crystal & space group & case & theory & cleaving energy [J/m^2] \\
\hline
NbS2H & R3m & sheet, 2 layers & rev-vdW-DF2 & 0.4 \\
CaSn$_2$S$_5$ & No. 59 & two-dimensional (2D) nanosheet, 2 monolayers & rVV10 & 0.3 \\
GaAlSeS & No. 156 & two-dimensional (2D) nanosheet, 2 monolayers & DFT-LDA & 0.2 \\
Mg$_2$BrI$_3$ & No. 6 & two-dimensional (2D) nanosheet, 1L & HSE06+D3 & 0.1 \\
WMoS$_2$Te$_2$ & No. 6 & two-dimensional (2D) nanosheet, 2 monolayers & rVV10 & 0.5 \\
Y$_2$CI$_2$ & No. 164 & two-dimensional (2D) nanosheet, 2 monolayers & r2SCAN+D3(BJ) & 0.3 \\
TaW$_4$S$_8$Se$_2$ & No. 8 & two-dimensional (2D) nanosheet, 1L & r2SCAN+D3(BJ)-ATM & 0.3 \\
SnPtO$_4$ & No. 12 & two-dimensional (2D) nanosheet, 1L & r2SCAN+D3(BJ) & 0.5 \\
SbSeCl & No. 186 & two-dimensional (2D) nanosheet, 2 monolayers & HSE06+D3 & 0.2 \\
LaFAt$_2$ & No. 160 & two-dimensional (2D) nanosheet, 4 monolayers & PET-MAD-S 1.6+D3(BJ) (machine-learned potential) & 0.3 \\
Bi$_2$S$_2$Te & No. 166 & two-dimensional (2D) nanosheet, 2 monolayers & r2SCAN+D3(BJ) & 0.3 \\
Sn$_4$PtS$_8$Se$_2$ & No. 8 & two-dimensional (2D) nanosheet, 1L & rVV10 & 0.4 \\
ScIBr & No. 11 & two-dimensional (2D) nanosheet, 2 monolayers & rVV10 & 0.3 \\
Nb$_2$CSSe & No. 156 & two-dimensional (2D) nanosheet, 1L & rVV10 & 0.5 \\
PbSnS2 & P21/c & sheet, 1 layer & rVV10 & 0.6 \\
HfTe & No. 129 & two-dimensional (2D) nanosheet, 1L & rVV10 & 0.6 \\
Hf$_3$Ti$_2$Se$_{10}$ & No. 12 & two-dimensional (2D) nanosheet, 1L & rVV10 & 0.4 \\